DFT results

hexagonal AuLaAs in #194, with the lattice vectors of LaPdAs | LDA | density of states within about 0.2 eV of the Fermi energy 0.903 states/eV per atom
Rb2ZrIBr5 in I4mm | r²SCAN+rVV10 shifted to the HSE06 gap | n_o(589 nm) 2.03 | RI at 589 nm (along c) 2.07
monoclinic MoZnF6 in #12 | r²SCAN+U | VB effective density of states at room temperature 1.2e+20 cm^-3 | separation of the two highest valence bands in the VBM spin channel 0.19 eV | energy separation between the spin-up and spin-down valence-band maxima 2.07 eV
orthorhombic-I ZrO2 | r2SCAN | C11 373 GPa | C12 131 GPa | C13 133 GPa | C22 367 GPa | C23 168 GPa | C33 432 GPa